Task: estimate the r2SCAN+rVV10 result for Bi2KCs3O5 (Cm).
Answer: energy above hull 50 meV/atom, cohesive energy 3.55 eV/atom, density 5.42 g/cm³ and formation energy with spin-orbit coupling -1.442 eV/atom